Computed values

Calculations on MnU<sub>2</sub>O<sub>2</sub>Se<sub>3</sub> in I4/mmm, no. 139 with r2SCAN yield a conventional cell volume (Z = 2) of 308.3 Å³ and a volume per atom of 19.27 Å³.
With r2SCAN+U, we obtain for Na<sub>3</sub>AgCu<sub>4</sub>O<sub>8</sub> in Pmm2, no. 25 a conventional cell volume of 207.2 Å³, a number of atoms in the cell of 16 and a volume per atom of 12.95 Å³.
With HSE06+D3, we obtain for CsTiNbO5 in Pnma a volume of the conventional unit cell of 478.1 Å³ and a number of atoms in the cell of 32.
With r2SCAN+rVV10, we obtain for SrScO<sub>2</sub>F in Cmcm, no. 63 a cell volume V (20 atoms) of 264.8 Å³ and a volume per atom of 13.24 Å³.
With MACE-MPA-0 (machine-learned potential), we obtain for Cd3SSeTe in Imm2 a volume of the conventional unit cell of 369.7 Å³, a number of formula units Z of 2 and a volume per atom of 30.81 Å³.
Calculations on Y<sub>2</sub>In<sub>2</sub>AlN<sub>5</sub> in R-3m, no. 166 with PET-OMat-S (machine-learned potential) yield a cell volume (hexagonal axes) of 383.5 Å³, a number of atoms in the cell of 30 and a volume per atom of 12.78 Å³.
Calculations on B<sub>2</sub>NAs in Cmm2, no. 35 with PBE+D3(BJ) yield a unit cell volume of 109.1 Å³, a number of atoms in the cell of 8 and a volume per atom of 13.64 Å³.
Calculations on CeNiSi in I4<sub>1</sub>md, no. 109 with MACE-MPA-0 (machine-learned potential) yield a volume of the unit cell of 228.5 Å³ and a number of atoms in the cell of 12.
Calculations on MgCd<sub>4</sub>Se<sub>2</sub>Te<sub>3</sub> in R3m, no. 160 with PET-OMat-S (machine-learned potential) yield a cell volume (hexagonal axes) of 999.7 Å³ and a number of atoms in the cell of 30.
With r2SCAN+U, we obtain for Cs2KPuCl6 in P21/c a cell volume V (Z = 2) of 722.4 Å³.
With PBEsol, we obtain for Zr<sub>6</sub>NiZn in Pm-3, no. 200 a volume of the conventional unit cell (8 atoms) of 155.1 Å³ and a volume per atom of 19.39 Å³.
With r2SCAN+U, we obtain for TlBe<sub>2</sub>MoF<sub>8</sub> in R-3, no. 148 a unit cell volume (hexagonal axes, 36 atoms) of 503.3 Å³.
With optB86b-vdW, we obtain for Ge<sub>2</sub>Te<sub>3</sub> in P-31m, no. 162 a unit cell volume (10 atoms) of 293.6 Å³.
Calculations on FeCo<sub>2</sub>Pd<sub>5</sub> in Pm, no. 6 with EAM (force field) yield a cell volume V (Z = 1) of 108.7 Å³.
With r2SCAN, we obtain for V<sub>3</sub>Ge<sub>4</sub>Si<sub>2</sub> in C222, no. 21 a conventional cell volume of 248.0 Å³, a number of atoms in the cell of 18 and a volume per atom of 13.78 Å³.
Calculations on PtAl<sub>3</sub> in P2<sub>1</sub>/m, no. 11 with r2SCAN yield a volume of the conventional unit cell (8 atoms) of 123.8 Å³.
Calculations on HfScAl in P6<sub>3</sub>/mmc, no. 194 with LDA yield a unit-cell volume (Z = 2) of 115.4 Å³.
With r2SCAN, we obtain for SrPtCu in Imma, no. 74 a cell volume V of 229.1 Å³ and a number of formula units Z of 4.
With SevenNet-l3i5 (machine-learned potential), we obtain for TiO2 in Fd-3m a volume of the conventional unit cell (24 atoms) of 594.9 Å³.
With SOGGA, we obtain for ordered Ta<sub>1.5</sub>Nb<sub>1.5</sub>Mo in R-3m, no. 166 a volume of the conventional unit cell (hexagonal axes, 24 atoms) of 403.3 Å³ and a volume per atom of 16.80 Å³.
Calculations on BaZnSb2 in P4/nmm with MACE-MPA-0 (machine-learned potential) yield a conventional cell volume (8 atoms) of 249.2 Å³.
With r2SCAN+U, we obtain for W<sub>3</sub>Si<sub>2</sub>O<sub>13</sub> in P-1, no. 2 a volume of the conventional unit cell of 518.8 Å³, a number of atoms in the cell of 36 and a volume per atom of 14.41 Å³.
Calculations on Pt<sub>2</sub>Co<sub>3</sub>NiCu<sub>2</sub>Ru<sub>8</sub> in I4mm, no. 107 with r2SCAN (remark: doubtful: the cell isn't fully relaxed) yield a conventional cell volume of 413.7 Å³ and a number of formula units Z of 2.
With r2SCAN, we obtain for BaSnV2O8 in C2/m a cell volume V of 380.4 Å³ and a number of atoms in the cell of 24.
With PBEsol, we obtain for Cd4Hg3Se3Te4 in R3m a unit cell volume (hexagonal axes, 42 atoms) of 1336 Å³.
With PBE, we obtain for chalcopyrite silver indium selenide a unit-cell volume (Z = 4) of 463.5 Å³ and a volume per atom of 28.97 Å³.
With r2SCAN+rVV10, we obtain for RbHI<sub>2</sub> in I4/mcm, no. 140 a unit cell volume (16 atoms) of 583.0 Å³.
With PET-MAD-S 1.6 (machine-learned potential), we obtain for In2GaSb2As in Cm a unit cell volume (12 atoms) of 367.1 Å³.
Calculations on Cs<sub>2</sub>AlGaC<sub>4</sub>O<sub>12</sub> in P-1, no. 2 with r2SCAN yield a cell volume V of 268.3 Å³ and a number of formula units Z of 1.
Calculations on NbNi<sub>2</sub>Rh in Pmmn, no. 59 with r2SCAN yield a unit cell volume of 103.1 Å³ and a number of formula units Z of 2.
Calculations on ordered Si<sub>0.5</sub>Sn<sub>0.5</sub> in I-4m2, no. 119 with PBEsol yield a unit cell volume of 83.96 Å³ and a number of atoms in the cell of 4.
With MACE-MPA-0 (machine-learned potential), we obtain for BaTi2HfO6 in R32 a unit-cell volume (hexagonal axes, 30 atoms) of 370.9 Å³.